1. ordered Sr₀.₅Ca₀.₅Os₃PtSb₁₂ [No. 148]: r2SCAN magnetization M 0.0 μ_B/atom
2. ordered Mg₀.₄Zn₀.₆Se₀.₂S₀.₈ [No. 36]: r2SCAN, for one domain at 0 K magnitude of the longitudinal piezoelectric coefficient d33 along c 4.5 pC/N
3. ZnBaSi₅ [No. 62]: r2SCAN modulus of elasticity in shear 58 GPa, Young's modulus of elasticity 138 GPa
4. La2HfO5 [Pnma]: r2SCAN nearest-neighbour Hf–O distance 2.03 angstrom, nearest-neighbour La–O distance 2.31 angstrom